{"formula": "HfGeO4(110) slab", "sg": "I41/a", "case": "O-terminated, with O and HfGe beneath", "xc": "r2SCAN", "Δz of surface O (positive away from the slab center) [Å]": 0.23}
{"formula": "Ho2NiSn6(110) slab", "sg": "Cmmm", "case": "Sn-terminated, with Ho beneath", "xc": "r2SCAN", "Δz of surface Sn (positive away from the slab center) [Å]": -0.06}
{"formula": "SiTe3(100) slab", "sg": "Pnma", "case": "terminated by 2 Te, with Te beneath", "xc": "r2SCAN+rVV10", "Δz of surface Te (positive away from the slab center) [Å]": 0.12}
{"formula": "Li3TaO4(110) slab", "sg": "Pmn21", "case": "Li-terminated, with O and Li beneath", "xc": "r2SCAN", "Δz of surface Li (positive away from the slab center) [Å]": -0.17}
{"formula": "SnSiS3", "sg": "P21/c", "case": "(110) surface, ending in S (out of 3 S) over S, S (out of SnS), Si, Si, S, Sn (out of SnS), 2 S (out of 3 S) and Sn", "xc": "r2SCAN+rVV10", "Δz of surface S (positive away from the slab center) [Å]": -0.01}
{"formula": "Sr5CaSe6", "sg": "C2/m", "case": "(131) surface, ending in Sr5CaSe6 over Sr5CaSe6", "xc": "r2SCAN+rVV10", "Δz of surface Se (positive away from the slab center) [Å]": 0.02, "Δz of surface Sr (positive away from the slab center) [Å]": -0.05, "Δz of surface Ca (positive away from the slab center) [Å]": -0.17}
{"formula": "NpAu2Si2", "sg": "I4/mmm", "case": "(101) surface, ending in half a plane of Np over Au", "xc": "r2SCAN", "Δz of surface Np (positive away from the slab center) [Å]": -0.27}
{"formula": "La2MoO6", "sg": "I41/acd", "case": "(101) surface, ending in O over half a plane of O, La and Mo", "xc": "r2SCAN", "Δz of surface O (positive away from the slab center) [Å]": -0.09}
{"formula": "HfNiIrAl(110) slab", "sg": "F-43m", "case": "HfNiIrAl-terminated, with HfNiIrAl beneath", "xc": "r2SCAN", "Δz of surface Ir (positive away from the slab center) [Å]": -0.14, "Δz of surface Al (positive away from the slab center) [Å]": -0.02, "Δz of surface Ni (positive away from the slab center) [Å]": -0.21, "Δz of surface Hf (positive away from the slab center) [Å]": 0.07}
{"formula": "BaRuO4", "sg": "P21/c", "case": "(010) surface, ending in half a plane of O over O, BaRuO, O, O, BaRuO, O, 2 O and O", "xc": "r2SCAN", "Δz of surface O (positive away from the slab center) [Å]": -0.08}
{"formula": "Sr4CaO5(310) slab", "sg": "I4/m", "case": "Sr4CaO5-terminated, with Sr4CaO5 beneath", "xc": "r2SCAN", "Δz of surface O (positive away from the slab center) [Å]": -0.08, "Δz of surface Sr (positive away from the slab center) [Å]": 0.00, "Δz of surface Ca (positive away from the slab center) [Å]": -0.15}
{"formula": "Tb2BiO2(001) slab", "sg": "I4/mmm", "case": "terminated by half a layer of Bi, with Tb beneath", "xc": "r2SCAN", "Δz of surface Bi (positive away from the slab center) [Å]": -0.05}
{"formula": "K2NiO2(001) slab", "sg": "I4/mmm", "case": "K-terminated, with O beneath", "xc": "r2SCAN+U", "Δz of surface K (positive away from the slab center) [Å]": 0.00}
{"formula": "CaMg2Pt(010) slab", "sg": "Pnma", "case": "Mg-terminated, with CaPt beneath", "xc": "r2SCAN", "Δz of surface Mg (positive away from the slab center) [Å]": -0.06}
{"formula": "monoclinic LaPt2Ge2(001) slab", "sg": "P21/c", "case": "Pt-terminated, with LaPtGe beneath", "xc": "r2SCAN", "Δz of surface Pt (positive away from the slab center) [Å]": -0.46}
{"formula": "Mn2CrO5(-322) slab", "sg": "P-1", "case": "Mn2CrO5-terminated, with Mn2CrO5 beneath", "xc": "r2SCAN", "Δz of surface Cr (positive away from the slab center) [Å]": -0.29}
{"formula": "SrV2O(PO4)2(100) slab", "sg": "Pnma", "case": "Sr-terminated, with O, half a layer of O and P beneath", "xc": "r2SCAN+U", "Δz of surface Sr (positive away from the slab center) [Å]": -0.22}
{"formula": "Bi2Cu5B4O14(111) slab", "sg": "P-1", "case": "O-terminated, with Bi beneath", "xc": "r2SCAN", "Δz of surface O (positive away from the slab center) [Å]": 0.05}
{"formula": "BaAl(BO3)F2(10-12) slab", "sg": "P-62c", "case": "terminated by F (out of OF), with O (out of OF) and F beneath", "xc": "r2SCAN", "Δz of surface F (positive away from the slab center) [Å]": -0.17}
{"formula": "KSm(SO4)2·H2O", "sg": "P21/c", "case": "(100) surface, ending in O (out of OH) over O (out of SO), S (out of SO), O, H (out of OH) and O", "xc": "r2SCAN", "Δz of surface O (positive away from the slab center) [Å]": -0.67}
{"formula": "CaC2-type BaO2(110) slab", "case": "BaO2-terminated, with BaO2 beneath", "xc": "r2SCAN", "Δz of surface O (positive away from the slab center) [Å]": -0.06, "Δz of surface Ba (positive away from the slab center) [Å]": -0.06}
{"formula": "CsK2(10-11) slab", "sg": "P63/mmc", "case": "terminated by half a layer of K, with 2 K beneath", "xc": "r2SCAN", "Δz of surface K (positive away from the slab center) [Å]": -0.33}
{"formula": "LaSbTe", "sg": "P4/nmm", "case": "(101) surface, ending in Te over Sb", "xc": "r2SCAN+rVV10", "Δz of surface Te (positive away from the slab center) [Å]": 0.11}
{"formula": "NaBaPdH3(0001) slab", "sg": "P63/mmc", "case": "terminated by half a layer of Na, with BaPdH3 beneath", "xc": "r2SCAN", "Δz of surface Na (positive away from the slab center) [Å]": 0.10}